Formula & Symmetry & Method & Remark & Result \\
\hline
Heusler MnIr2Al & Fm-3m & r2SCAN+rVV10 & - & unit-cell volume 216.8 Å³; number of formula units Z 4 \\
Cd6S5Se & Pmm2 & hybrid DFT (HSE06) & - & unit-cell volume 313.2 Å³; number of formula units Z 1; volume per atom 26.10 Å³ \\
Ca$_2$ZnNSb & P2$_1$/m & hybrid DFT (HSE06) & - & unit-cell volume 220.7 Å³; number of formula units Z 2; volume per atom 22.07 Å³ \\
Rb4Br3I & Cmmm & DFT (PBEsol) & - & unit-cell volume 674.9 Å³; number of formula units Z 2 \\
cubic ZrAl$_3$ & - & DFT (PBE) & - & unit-cell volume 69.16 Å³; number of atoms in the cell 4 \\
LaIrSbO$_6$ & P$\bar{3}$1m & DFT (r2SCAN) & - & unit-cell volume 253.6 Å³; number of formula units Z 2; volume per atom 14.09 Å³ \\
L10 NiFe & P4/mmm & OFR2 & - & unit-cell volume 21.65 Å³; number of atoms in the cell 2 \\
Ge$_3$C & P3m1 & PET-OMat-S (machine-learned potential) & - & unit-cell volume 141.2 Å³; number of formula units Z 2 \\
Ta3Ga & Pm-3n & MS2 & - & unit-cell volume (8 atoms) 134.9 Å³ \\
KCd$_2$InTeSe$_3$ & Cm & DFT (r2SCAN) & - & unit-cell volume 521.2 Å³; number of formula units Z 2 \\
tetragonal PbTiO$_3$ & P4mm & DFT (PBE) & doubtful: it relaxed to a cell whose proportions differ from the given one's by over 8% & unit-cell volume 70.29 Å³; number of atoms in the cell 5 \\
Mg4TaAg5 & P4/mmm & PET-OMat-S (machine-learned potential) & - & unit-cell volume (Z = 1) 182.0 Å³; volume per atom 18.20 Å³ \\
InSi6 & P-3m1 & DFT (r2SCAN) & - & unit-cell volume (42 atoms) 896.7 Å³ \\
Ir2NiAg3 & C2/m & r2SCAN+rVV10 & - & unit-cell volume (Z = 2) 176.8 Å³; volume per atom 14.73 Å³ \\
TiO$_2$-II & Pbcn & GFN1-xTB (tight binding) & - & unit-cell volume (Z = 4) 109.9 Å³ \\
ordered In$_{0.5}$Al$_{0.25}$Ga$_{0.25}$P$_{0.25}$As$_{0.75}$ & Cm & DFT (LDA) & - & unit-cell volume (16 atoms) 386.1 Å³; volume per atom 24.13 Å³ \\
CsCuPaSe$_3$ & Cmcm & r2SCAN+rVV10 & - & unit-cell volume (24 atoms) 704.9 Å³; volume per atom 29.37 Å³ \\
CsTaTe3 & C2221 & r2SCAN+rVV10 & - & unit-cell volume (20 atoms) 711.0 Å³ \\
Zr$_6$AlSiC$_4$ & P$\bar{6}$m2 & DFT (PBE) & - & unit-cell volume 187.3 Å³; number of atoms in the cell 12 \\
ZrRhPdAu & Pmmm & SOGGA & - & unit-cell volume 63.06 Å³; number of atoms in the cell 4 \\
LiCuGaAlS4 & I-4 & DFT (r2SCAN) & - & unit-cell volume 304.8 Å³; number of atoms in the cell 16 \\
LiMn(CO$_3$)$_2$ & P$\bar{1}$ & DFT (r2SCAN) & - & unit-cell volume (Z = 1) 92.60 Å³ \\
MgZn$_2$O$_3$ & P3m1 & DFT (PBEsol) & - & unit-cell volume 71.12 Å³; number of formula units Z 1; volume per atom 11.85 Å³ \\
weberite-type Gd$_3$NbO$_7$ & Cmcm & DFT (r2SCAN) & - & unit-cell volume 593.6 Å³; number of formula units Z 4; volume per atom 13.49 Å³ \\
K$_4$BaO$_3$ & Imm2 & hybrid DFT (HSE06) & - & unit-cell volume (16 atoms) 383.8 Å³ \\
modderite (CoAs) & - & DFT (r2SCAN) & - & unit-cell volume (Z = 4) 105.6 Å³ \\
Pd$_3$AgAu$_{12}$ & P4/mmm & DFT (r2SCAN) & - & unit-cell volume 271.5 Å³; number of formula units Z 1; volume per atom 16.97 Å³ \\
Co6MoSi6 & P6/mmm & PET-OMat-S (machine-learned potential) & - & unit-cell volume 151.8 Å³; number of formula units Z 1 \\
InGa2P3 & Imm2 & DFT (LDA) & - & unit-cell volume (12 atoms) 257.7 Å³; volume per atom 21.47 Å³ \\
Cs$_2$SrSnCl$_6$ & P4/mmm & DFT (PBEsol) & - & unit-cell volume (Z = 1) 346.8 Å³; volume per atom 34.68 Å³ \\
GaWN3 & Pmn21 & DFT (r2SCAN) & - & unit-cell volume (Z = 2) 104.9 Å³ \\
BaThN$_2$ & P6$_3$/mmc & DFT (r2SCAN) & - & unit-cell volume 157.1 Å³; number of formula units Z 2; volume per atom 19.64 Å³ \\